Task: estimate the r²SCAN result for triclinic KLi3TiO4 in P-1.
Answer: calculated minimum direct energy gap 5.31 eV

Q: What does r2SCAN+rVV10 give for rhombohedral ordered MgTe0.25Se0.75 in R3m?
A: The calculated minimum direct energy gap is 2.17 eV and the calculated Eg (with SOC) is 1.90 eV.

Task: estimate the HSE06 result for tetragonal ZrP2Se6 in P4_2/m.
Answer: calculated minimum direct energy gap 1.91 eV and calculated Eg (with SOC) 1.71 eV

Task: estimate the HSE06 result for monoclinic C2H7MnO8P in P2_1/c.
Answer: calculated minimum direct energy gap 5.47 eV

Task: estimate the HSE06 result for RbMnAuTe2 in Cmme.
Answer: calculated minimum direct energy gap 2.50 eV and calculated Eg (with SOC) 2.29 eV

Q: What does HSE06 give for AuSbSe3 in C2/m?
A: The calculated minimum direct energy gap is 0.77 eV, the calculated Eg (with SOC) is 0.51 eV and the calculated min. direct gap (incl. SOC) is 0.78 eV.

Task: estimate the r2SCAN+U result for Sr2MoO4 in Pccn.
Answer: calculated minimum direct energy gap 1.33 eV

Q: What does HSE06 give for monoclinic CdGaCl5 in C2/c?
A: The calculated minimum direct energy gap is 4.13 eV and the calculated Eg (with SOC) is 4.13 eV.